## ordered Mg0.375Hg0.125Zn0.5S [P3m1]
SevenNet-l3i5 (machine-learned potential) results
unit cell volume: 354.4 Å³
number of atoms in the cell: 16
volume per atom: 22.15 Å³

## thallium nickel aluminum bromide (TlNiAlBr6) [P-1]
r2SCAN results
unit cell volume (Z = 2): 588.1 Å³

## ordered AgBTe0.5SSe0.5 [C2]
PBEsol results
unit cell volume (16 atoms): 286.0 Å³
volume per atom: 17.87 Å³

## lanthanum titanium sulfide (LaTi4S8) [R-3m]
r2SCAN results
unit cell volume (hexagonal axes): 847.1 Å³
number of atoms in the cell: 39

## beta-As2Te3
CHGNet 0.3.0+D3(BJ) (machine-learned potential) results
unit cell volume (hexagonal axes, 15 atoms): 404.1 Å³

## CeTi2O6 [C2/m]
PBE results
unit cell volume: 228.8 Å³
number of atoms in the cell: 18
volume per atom: 12.71 Å³

## ordered Mg0.25Zn0.75S0.75Te0.25 [Pmn21]
HSE06 results
unit cell volume (16 atoms): 363.8 Å³
volume per atom: 22.73 Å³

## YSc3GaN5 [I4mm]
PBEsol results
unit cell volume: 232.2 Å³
number of formula units Z: 2

## Pt-Ag compound Pt3Ag [R-3m]
PBEsol results
unit cell volume (hexagonal axes): 183.9 Å³
number of formula units Z: 3

## Ba2BeSiO2N2 [C2]
r2SCAN+rVV10 results
unit cell volume (32 atoms): 450.6 Å³

## MgZrRuIn [F-43m]
r2SCAN results
unit cell volume: 290.1 Å³
number of atoms in the cell: 16
volume per atom: 18.13 Å³

## Ru-Ni-Al compound RuNiAl2 [P4/mmm]
PET-MAD-S 1.6 (machine-learned potential) results
unit cell volume: 50.41 Å³
number of formula units Z: 1